First-principles data

Task: estimate the r2SCAN result for Ba$_{9}$Pd$_{6}$O$_{2}$ in R-3, No. 148.
Answer: volume of the unit cell (hexagonal axes) 1574 Å³, number of atoms in the cell 51 and volume per atom 30.86 Å³

Task: estimate the SCAN+rVV10 result for Al2O3 in R-3.
Answer: unit cell volume (hexagonal axes) 265.0 Å³ and number of formula units Z 6

Task: estimate the PBEsol result for Pb$_{3}$Se$_{2}$Te in P-3m1, No. 164.
Answer: unit cell volume (6 atoms) 179.6 Å³

Q: What does PET-OMat-S (machine-learned potential) give for CaMnCl6 in R-3?
A: The unit cell volume (hexagonal axes) is 602.6 Å³ and the number of formula units Z is 3.

Task: estimate the MACE-MPA-0 (machine-learned potential) result for Sn5Ge4Si in I-4.
Answer: unit-cell volume 564.5 Å³, number of formula units Z 2 and volume per atom 28.23 Å³

Q: What does r2SCAN, at 300 K with vibrations give for Mg3Al2Si3O12 in Ia-3d?
A: The volume of the conventional unit cell is 1523 Å³, the number of atoms in the cell is 160 and the volume per atom is 9.520 Å³.

Q: What does r2SCAN give for Ga$_{4}$AlN$_{2}$P$_{3}$ in Cm, No. 8?
A: The unit-cell volume is 330.8 Å³ and the number of formula units Z is 2.

Task: estimate the r2SCANh result for Na7VO6 in P213.
Answer: cell volume V 772.8 Å³ and number of atoms in the cell 56

Q: What does PBEsol give for cubic CdO$_{2}$?
A: The unit cell volume (Z = 4) is 148.8 Å³ and the volume per atom is 12.40 Å³.

Q: What does MS-B86bl give for IrB$_{2}$ in Pmmn, No. 59?
A: The volume of the conventional unit cell is 56.98 Å³ and the number of atoms in the cell is 6.

Q: What does r2SCAN give for In$_{5}$AlAs$_{6}$ in Pmm2, No. 25?
A: The cell volume V is 329.4 Å³, the number of formula units Z is 1 and the volume per atom is 27.45 Å³.

Q: What does HSE06+D3 give for CaSb$_{2}$F$_{12}$ in P-4m2, No. 115?
A: The cell volume V (Z = 1) is 244.8 Å³.

Q: What does PBEsol give for Ti$_{3}$S in Cmcm, No. 63?
A: The cell volume is 232.8 Å³ and the number of formula units Z is 4.

Task: estimate the r2SCAN result for YbPdH$_{3}$ in Pm-3m, No. 221.
Answer: volume of the unit cell (5 atoms) 50.15 Å³

Q: What does r2SCAN+U give for K$_{2}$FeP$_{2}$O$_{7}$ in P-42$_{1}$m, No. 113?
A: The unit cell volume (24 atoms) is 363.1 Å³.

Q: What does r2SCAN give for Cd$_{3}$Hg$_{3}$Se$_{2}$S$_{4}$ in Cm, No. 8?
A: The cell volume (Z = 2) is 644.2 Å³.